{"formula": "CdZn₂Se₃", "sg": "P6₃mc", "xc": "r²SCAN", "unit cell volume (Z = 2) [Å³]": 296.3}
{"formula": "SrPdPt2O6", "sg": "Cmmm", "xc": "MACE-MPA-0 (machine-learned potential)", "cell volume (Z = 2) [Å³]": 254.2, "volume per atom [Å³]": 12.71}
{"formula": "C₄H₆N₆Se₃", "sg": "C2/c", "xc": "rVV10", "conventional cell volume (76 atoms) [Å³]": 949.0, "volume per atom [Å³]": 12.49}
{"formula": "Sr₃Mn₂TcO₉", "sg": "P-3m1", "xc": "r2SCAN+U", "volume of the conventional unit cell (Z = 1) [Å³]": 177.4}
{"formula": "La₂NiO₄", "sg": "Fmmm", "xc": "PBE+U", "remark": "doubtful: the cell isn't fully relaxed", "cell volume (Z = 4) [Å³]": 407.9, "volume per atom [Å³]": 14.57}
{"formula": "Ga₂SeS", "sg": "R3m", "xc": "HSE06+D3", "cell volume V (hexagonal axes) [Å³]": 267.4, "number of formula units Z": 3, "volume per atom [Å³]": 22.28}
{"formula": "CsRb3Au2HCl", "sg": "Pm", "xc": "r²SCAN", "volume of the unit cell (Z = 1) [Å³]": 308.1}
{"formula": "HgCd₂Te₃", "sg": "Cmc2₁", "xc": "r2SCAN+rVV10", "cell volume (24 atoms) [Å³]": 832.1}
{"formula": "CuZn₂GaSe₄", "sg": "Pmn2₁", "xc": "r2SCANh", "volume of the conventional unit cell [Å³]": 356.3, "number of formula units Z": 2}
{"formula": "GaAlO3", "sg": "R32", "xc": "vdW-DF-cx", "cell volume (hexagonal axes) [Å³]": 280.2, "number of atoms in the cell": 30}
{"formula": "WNbCSn", "sg": "P-6m2", "xc": "PBEsol", "conventional cell volume (8 atoms) [Å³]": 120.4}
{"formula": "RbCrI3", "sg": "C2/m", "xc": "r²SCAN", "unit cell volume (Z = 4) [Å³]": 791.0}